Mo5W2Ta (space group I4/mmm) was studied in EAM (force field), where its lowest zone-center optical phonon frequency (negative if imaginary) equals 119.4 1/cm. ordered Mg0.5Zn0.5Se (space group P3m1) was studied in DFT-PBEsol, where its lowest zone-center optical phonon frequency (negative if imaginary) equals 49.43 1/cm, its direction-averaged optical dielectric constant equals 5.978, its average κ_L at 300 K equals 10.77 W/m-K, its lattice thermal conductivity κ_⊥ (normal to c) at 300 K equals 11.33 W/m-K, its lattice thermal conductivity in the c direction at 300 K equals 9.651 W/m-K and its isotopically pure lattice thermal conductivity κ_pure at 300 K, averaged over x, y and z equals 11.35 W/m-K. Within DFT-PBEsol, ordered Sn2.5Ge0.5C2 (space group I-4) is found to have a lowest zone-center optical phonon frequency (negative if imaginary) of 99.60 1/cm, an average κ_L at 300 K of 39.85 W/m-K, a lattice thermal conductivity κ_⊥ (normal to c) at 300 K of 40.40 W/m-K, a lattice thermal conductivity in the c direction at 300 K of 38.75 W/m-K and an isotopically pure lattice thermal conductivity κ_pure at 300 K, averaged over x, y and z of 45.71 W/m-K. Within DFT-r2SCAN, Mg2Cd3S5 (space group R3m) (at 1 GPa) is found to have a lowest zone-center optical phonon frequency (negative if imaginary) of 30.64 1/cm, a direction-averaged optical dielectric constant of 4.707, a directionally averaged long-wavelength refractive index of 2.170 and an extraordinary minus ordinary refractive index of -0.012. Within EAM (force field), Ag4Al5 (space group P-1) is found to have a lowest zone-center optical phonon frequency (negative if imaginary) of 64.63 1/cm. SnLi2O3 (space group Cmmm) (-1.2% uniaxial strain along [100]) was studied in DFT (LDA), where its lowest zone-center optical phonon frequency (negative if imaginary) equals 197.2 1/cm. phi-In2Ag (space group I4/mcm) was studied in PET-MAD-S 1.6 (machine-learned potential), where its lowest zone-center optical phonon frequency (negative if imaginary) equals 40.12 1/cm. ordered Al0.5Ga0.5PO4 (space group Cm) (on the lattice of AlGaV2O8) was studied in DFT-r2SCAN, where its lowest zone-center optical phonon frequency (negative if imaginary) equals -434.3 1/cm, its direction-averaged optical dielectric constant equals 3.541 and its directionally averaged long-wavelength refractive index equals 1.882. SnGe4SSe4 (space group R3m) (-1% uniaxial strain along [0001]) was studied in DFT-r2SCAN, where its lowest zone-center optical phonon frequency (negative if imaginary) equals 36.26 1/cm. Cu2Be2Ca3As4 (space group P-3m1) was studied in PET-OMAD-S (machine-learned potential), where its lowest zone-center optical phonon frequency (negative if imaginary) equals 54.62 1/cm. Sr4Zn (space group I4/m) was studied in PET-MAD-S 1.6 (machine-learned potential), where its lowest zone-center optical phonon frequency (negative if imaginary) equals 52.16 1/cm. Within DFT-r2SCAN, IrFrF6 (space group R-3) is found to have a lowest zone-center optical phonon frequency (negative if imaginary) of -142.1 1/cm. Au2MgZn (space group P4/mmm) was studied in MACE-MPA-0 (machine-learned potential), where its lowest zone-center optical phonon frequency (negative if imaginary) equals 56.30 1/cm. W3Ti2Ta (space group P4/mmm) was studied in PET-OMat-S (machine-learned potential), where its lowest zone-center optical phonon frequency (negative if imaginary) equals 62.27 1/cm. Within DFT-r2SCAN, AlBNP (space group P3m1) (-1% uniaxial strain along [1-100]) is found to have a lowest zone-center optical phonon frequency (negative if imaginary) of 193.2 1/cm, an average κ_L at 300 K of 217.5 W/m-K, a lattice thermal conductivity κ_⊥ (normal to c) at 300 K of 255.3 W/m-K, a lattice thermal conductivity in the c direction at 300 K of 141.7 W/m-K and an isotopically pure lattice thermal conductivity κ_pure at 300 K, averaged over x, y and z of 223.2 W/m-K. Within SevenNet-0 (machine-learned potential), Fe3Ru3TiHf2Si3 (space group Imm2) is found to have a lowest zone-center optical phonon frequency (negative if imaginary) of 53.28 1/cm.